Calculations on Li2Ni2MoO5 (P-1) with r2SCAN+U yield a total magnetic moment per atom of 0.2 μ_B/atom. With r2SCAN, we obtain for Ca$_2$Mn$_3$Sb$_2$O$_{12}$ (R3, rhombohedral) a mean atomic volume of 12 Å^3/atom. Calculations on cubic cadmium fluoride with PBEsol+D3(BJ) yield a m$_e$* of 0.37 m₀. Experiment gives it an electron mass of 0.4 m_e. With PBE, we obtain for Hf2Ni (I4/mcm) a mass per unit volume of 12.76 g cm⁻³, a cohesive energy per atom of 6.19 eV/atom and a density of states at the Fermi energy of 0.92 per eV per atom. Calculations on NdIn4Te5 (R-3m, No. 166) with r2SCAN+rVV10 yield a mass per unit volume of 6.43 g cm⁻³, a decomposition energy (negative if stable) of 73 meV per atom and a density of states at the Fermi energy of 0.45 per eV per atom. Calculations on TaCrGe (P-62m, hexagonal) (no spin) with r2SCAN yield a mass per unit volume of 11.72 g cm⁻³, a cohesive energy per atom of 5.28 eV/atom and a density of states at the Fermi energy of 0.437 per eV per atom. With PBEsol, we obtain for CoCuAl$_2$ (Fm-3m, cubic) an enthalpy of formation of -0.4 eV/atom. Calculations on ordered Ga$_{0.25}$Al$_{0.75}$As (I-42m, tetragonal) with PBE+D3 yield a mean atomic volume of 23 Å^3/atom.